DFT results

At the DFT (LDA) level, Zn2SeTe in R3m shows a cell volume V (hexagonal axes, 24 atoms) of 578.8 Å³.
At the r²SCAN+rVV10 level, Bi18GdSb5Se36 in Pm, No. 6 shows a cell volume V of 1737 Å³ and a number of atoms in the cell of 60.
At the DFT-r2SCAN level, AlRu2Lu3 in P4/mmm, No. 123 shows a cell volume V of 116.9 Å³ and a number of atoms in the cell of 6.
At the DFT-PBEsol level, AgNiSrGe in P4/nmm, No. 129 shows a cell volume V (Z = 2) of 169.2 Å³.
According to OFR2, AlGa2PAs2 in I-4m2, No. 119 has a cell volume V (Z = 2) of 260.1 Å³ and a volume per atom of 21.68 Å³.
According to DFT-r2SCAN, Be3P2 in P4_2/nmc, No. 137 has a cell volume V (10 atoms) of 131.8 Å³.
According to DFT-HSE06, RbKF4 in Cmmm, No. 65 has a cell volume V (12 atoms) of 222.4 Å³.
According to r²SCAN+rVV10, Pd3Te4 in R-3m, No. 166 has a cell volume V (hexagonal axes) of 492.4 Å³ and a number of atoms in the cell of 21.